Calculated properties

r²SCAN+rVV10 run on TeO₂ [Fdd2, orthorhombic] finished: cell volume V (24 atoms) = 369.4 Å³, volume per atom = 15.39 Å³
r2SCAN run on Zr₂PtAu [P4/mmm, tetragonal] finished: volume of the unit cell = 75.86 Å³, number of formula units Z = 1, volume per atom = 18.97 Å³
r2SCAN run on TiNb₃Al₂C₂ [P3m1, trigonal] finished: cell volume V (8 atoms) = 114.8 Å³
r2SCAN run on LaCo₂SnSb [P4/nmm, tetragonal] finished: cell volume (Z = 2) = 199.9 Å³, volume per atom = 19.99 Å³
HISS run on Na₃N [Pm-3m, cubic] finished: unit cell volume = 103.0 Å³, number of atoms in the cell = 4
r2SCAN run on Ce₆YO₁₂ [R-3, rhombohedral] finished: cell volume V (hexagonal axes, Z = 3) = 869.8 Å³
SevenNet-l3i5 (machine-learned potential) run on La₂SeSCl₂ [Pmn2₁, orthorhombic] finished: cell volume V = 298.1 Å³, number of formula units Z = 2, volume per atom = 24.84 Å³
r2SCAN run on CsTb₇Ni₄Cu₁₂Si₁₄As₂ [P4/mmm, tetragonal] finished: conventional cell volume (40 atoms) = 656.0 Å³, volume per atom = 16.40 Å³
SevenNet-l3i5 (machine-learned potential) run on MgZn₅S₅Se [P3m1, trigonal] finished: cell volume (Z = 1) = 255.2 Å³, volume per atom = 21.26 Å³
HSE06 run on MoIr₅Si₄ [P4/mmm, tetragonal] finished: unit cell volume (Z = 1) = 132.6 Å³
vdW-DF run on TiCo [Pm-3m, cubic] finished: volume of the unit cell = 27.29 Å³, number of formula units Z = 1
r²SCAN+rVV10 run on NaPt₂Se₃ [P6₃mc, hexagonal] finished: conventional cell volume = 533.0 Å³, number of atoms in the cell = 24
PET-OMat-S (machine-learned potential) run on CsVBr₆ [C2/m, monoclinic] finished: unit cell volume (16 atoms) = 619.8 Å³
PBEsol run on Cd₃AsBr₃ [Pm, monoclinic] finished: unit-cell volume = 235.6 Å³, number of atoms in the cell = 7
PBEsol run on Sn₂LaTaO₆ [R-3, rhombohedral] finished: volume of the conventional unit cell (hexagonal axes, Z = 3) = 449.9 Å³
GFN1-xTB (tight binding) run on Si [Ia-3] finished: unit cell volume (16 atoms) = 322.5 Å³